Computed values

When W2CoPt [I4/mmm] is calculated with r2SCAN, the log moment slope with log volume is 2.83 and the hydrostatic bulk modulus is 281 GPa.
We ran OFR2 on cubic Sn2Ni [Fm-3m, cubic] and found that its formation energy is -0.2 eV/atom.
We ran r2SCAN on orthorhombic Mn2B3 [Cmcm, orthorhombic] and found that its formation energy is -0.4 eV/atom.
When monoclinic BeCs2I5 [Cm, monoclinic] is calculated with r2SCAN+rVV10, the plasma frequency is 2.26 eV, the rms Fermi velocity is 11.1 ×10⁵ m/s, the resistivity times mean free path is 107 ×10⁻¹⁶ Ω m², the lowest plasma frequency is 0.03 eV, the highest plasma frequency is 3.91 eV and the resistivity times mean free path along best axis is 35.6 ×10⁻¹⁶ Ω m².
When monoclinic Ni11HfP [C2/m, monoclinic] is calculated with r2SCAN, the density of states within about 0.4 eV of the Fermi level is 1.323 states/eV per atom.
We ran r2SCAN on dilute-limit Ag incorporation in Heusler MnCo2Si [Fm-3m, cubic] (remark: it replaces Co) and found that its heat of solution at saturation is 1.79 eV, its change of volume is 10.9 Å³ per solute atom and its solute moment is 0.1 μB.
We ran r2SCAN+rVV10 on the Si2CN4 (100)/Pd (111) interface (remark: this method missed its lab check) and found that its static permittivity of the film along the normal is 5.12.
We ran r2SCAN on orthorhombic GaPO4 [C2221, orthorhombic] and found that its elastic constant (C11) is 38.8 GPa, its elastic constant (C12) is 15.0 GPa, its elastic constant (C13) is 5.8 GPa, its elastic constant (C22) is 40.4 GPa, its elastic constant (C23) is 6.2 GPa and its elastic constant (C33) is 39.2 GPa.
When TaNiAs2 [Pnma] is calculated with r2SCAN, the plasma frequency is 2.78 eV, the rms Fermi velocity is 3.71 ×10⁵ m/s, the resistivity times mean free path is 25.1 ×10⁻¹⁶ Ω m², the lowest plasma frequency is 2.33 eV, the highest plasma frequency is 3.00 eV and the resistivity times mean free path along best axis is 21.6 ×10⁻¹⁶ Ω m².
When cubic Rh7Tb4Sb6 [Im-3m, cubic] is calculated with r2SCAN, the bulk modulus is 132 GPa.
We ran r2SCAN+D3(BJ) on trigonal MoTiSSe3 [P3m1, trigonal] and found that its density of states within about 0.2 eV of the Fermi level is 0.298 states/eV per atom.
When Pb2NiPaS5 [Cmc21] is calculated with r2SCAN, the volume is 24 Å³/atom.
We ran r2SCAN+U on trigonal VAlNaF6 [P-31c, trigonal] and found that its electron effective mass is 0.59 m_e.
When hexagonal Pt2NiCo [P-6m2, hexagonal] is calculated with r2SCAN, the density of states within about 0.2 eV of the Fermi level is 0.994 states/eV per atom, the spin polarisation near the Fermi level is -67.06 % and the largest spin moment on one atom is 2.115 μB.
We ran r2SCAN on the (100) surface of monoclinic CdHgO2 [C2/m, monoclinic] (O-terminated, with HgCd beneath, from the bulk band edges) and found that its surface ionization energy is 6.0 eV.
When Y2MnZrS6 [R3] is calculated with PET-OMat-S (machine-learned potential), the elastic constant C44 is 25.53 GPa, the Poisson's ratio (Hill average) is 0.341, the longitudinal speed of sound in a polycrystal is 5.053 km/s, the transverse speed of sound in a polycrystal is 2.483 km/s and the elastic Debye temperature is 292.0 K.